Ni3Cu7 (C2/m)
functional: DFT-r2SCAN
unit cell volume: 222.2 Å³
number of atoms in the cell: 20

BaO3Se (P2_1/m, #11)
functional: DFT-r2SCAN
cell volume: 174.9 Å³
number of atoms in the cell: 10
volume per atom: 17.49 Å³

CuFeLa2O6 (I4/m, #87)
functional: r2SCAN+U
unit cell volume (20 atoms): 235.0 Å³

OPb (P4/nmm, #129)
functional: DFT-r2SCAN
conventional cell volume: 84.80 Å³
number of atoms in the cell: 4

AuPd3Zr4 (Pm, #6)
functional: MACE-MPA-0 (machine-learned potential)
unit cell volume: 156.4 Å³
number of atoms in the cell: 8

Sr2AuGa3 (P-6m2)
functional: DFT-r2SCAN
unit cell volume (Z = 1): 154.9 Å³
volume per atom: 25.81 Å³

Br2ORb4 (I4/mmm, #139)
functional: DFT-HSE06
volume of the conventional unit cell: 522.2 Å³
number of atoms in the cell: 14

InScZnO4 (R3m)
functional: PET-MAD-S 1.6 (machine-learned potential)
unit cell volume (hexagonal axes): 264.3 Å³
number of formula units Z: 3
volume per atom: 12.58 Å³

BaSrZn2SiGa (P3m1)
functional: vdW-DF2
unit cell volume (Z = 1): 172.6 Å³
volume per atom: 28.77 Å³

AsNbP3Ta (Cm, #8)
functional: DFT-PBEsol
conventional cell volume (12 atoms): 193.6 Å³
volume per atom: 16.14 Å³

La2ZnGeC6 (P-6m2)
functional: DFT-PBEsol
cell volume V (20 atoms): 289.6 Å³

Cl5HHgRb2 (Cmc2_1, #36)
functional: r2SCAN+rVV10
volume of the conventional unit cell: 979.9 Å³
number of atoms in the cell: 36

Au2Zr (Cmmm, #65)
functional: DFT-r2SCAN
unit cell volume (Z = 2): 111.2 Å³

Cu6InSn (P-6m2, #187)
functional: DFT-HSE06
cell volume: 114.8 Å³
number of formula units Z: 1

GePt2Si (P2_1/m, #11)
functional: DFT-PBE
unit cell volume: 128.9 Å³
number of formula units Z: 2
volume per atom: 16.11 Å³

CSeTiZn (R3m, #160)
functional: SevenNet-l3i5 (machine-learned potential)
cell volume (hexagonal axes, 12 atoms): 228.9 Å³